Crystal  Space group  Case  Theory  Remark  Result
Na2PtH4  I4/mmm  conduction-band electrons  HSE06 + SOC  -  maximum PF/τ at room temperature 3.2 ×10¹⁰ W/(m K² s); maximum PF/τ at 600 K 9.1 ×10¹⁰ W/(m K² s); maximum PF/τ at 900 K 17 ×10¹⁰ W/(m K² s)
Pb6Si3C  I-4m2  -  BLYP  doubtful  mean density of states in a window of roughly ±0.2 eV centred on EF 0.428 states/eV per atom
alpha-ZnP2  P43212  interstitial H  r²SCAN with HSE06 band edges  -  zero-phonon transition energy for hole capture by the q = -1 defect 1.08 eV; reorganization energy for hole capture by the q = -1 defect 0.17 eV; mean phonon energy ħω for hole capture at q = -1 65 meV; lower bound on the electron–phonon coupling strength (Huang–Rhys S) for hole capture at defect charge -1 2.7; classical barrier for nonradiative hole capture in charge state -1 1.18 eV; PL peak position for radiative hole capture by the -1 charge state 0.91 eV
PbVO3Cl  Pnma  at 300 K  r²SCAN+rVV10  -  phononic part of the thermal conductivity 2.0 W m-1 K-1; monoisotopic lattice thermal conductivity 2.0 W m-1 K-1; polycrystalline lattice thermal conductivity (100 nm grain size) 1.8 W m-1 K-1; lattice thermal diffusivity 0.92 mm²/s; heat capacity at constant volume (Cv) 2.13 MJ/(m³ K); heat-capacity-weighted anharmonic linewidth-to-frequency ratio in percent 4.4